Computed values

crystal & symmetry & case & functional & result \\
\hline
Hf$_2$Sn$_3$S$_4$Se$_6$ & P3m1 & +1.5% biaxial strain in the (0001) plane, other dimensions held & r²SCAN+D3(BJ) & mean distance to the nearest neighbour 2.646 Å; shortest distance from Hf to its first shell of neighbours 2.574 Å; longest distance from Hf to its first shell of neighbours 2.674 Å \\
Cu2TeBr6 & R-3 & +2.4% uniaxial strain along [1-100] & HSE06+D3 & mean distance to the nearest neighbour 2.416 Å; shortest distance from Te to its first shell of neighbours 2.719 Å; longest distance from Te to its first shell of neighbours 2.733 Å \\
Ta$_2$Mo(100) surface & C2/m & 8.0 Å film & r²SCAN & mean distance to the nearest neighbour 2.648 Å; distance between the film's outermost nuclei 6.453 Å; shortest distance between two atoms 2.506 Å \\
SrZnPdGe2 & I-4m2 & on the lattice of SrMgPdGe2 & r²SCAN & mean distance to the nearest neighbour 2.741 Å; mean distance from the Zn site to its 4 nearest neighbours 2.591 Å \\
Ti$_2$CoGa(110) surface & P4/mmm & 9.8 Å film & r²SCAN & mean distance to the nearest neighbour 2.535 Å; distance between the film's outermost nuclei 7.971 Å; shortest distance between two atoms 2.430 Å \\
YZr5Zn6 & Immm & (001) surface, 7.1 Å film & r²SCAN & mean distance to the nearest neighbour 2.871 Å; distance between the film's outermost nuclei 4.934 Å; shortest distance between two atoms 2.786 Å \\
Hf2Zr2NbN5 & I4mm & (110) surface, 4.5 Å film & r²SCAN & mean distance to the nearest neighbour 2.175 Å; distance between the film's outermost nuclei 2.606 Å; shortest distance between two atoms 2.109 Å \\
Mn2FeAs & F-43m & +1% uniaxial strain along [111], other dimensions held & PBEsol & mean distance to the nearest neighbour 2.443 Å; shortest distance from As to its first shell of neighbours 2.442 Å; longest distance from As to its first shell of neighbours 2.470 Å \\
Li$_2$LaYS$_4$ & I$\bar{4}$m2 & on the lattice of Li2YLuS4 & r²SCAN & mean distance to the nearest neighbour 2.682 Å; mean distance from the La site to its 6 nearest neighbours 2.745 Å \\
AuPd$_2$InSn$_2$(10$\bar{1}$0) surface & P$\bar{3}$m1 & 11.9 Å film & r²SCAN & mean distance to the nearest neighbour 2.724 Å; distance between the film's outermost nuclei 9.946 Å; shortest distance between two atoms 2.619 Å \\
alpha-CaF$_2$ & - & +1.12% shear strain between [001] and [110] & r²SCAN & mean distance to the nearest neighbour 2.346 Å; shortest distance from F to its first shell of neighbours 2.346 Å; longest distance from F to its first shell of neighbours 2.364 Å \\
MgRh$_5$P & P4/mmm & on the lattice of MgPt5P & r²SCAN & mean distance to the nearest neighbour 2.507 Å; mean distance from the Rh site to its first shell of neighbours 2.657 Å \\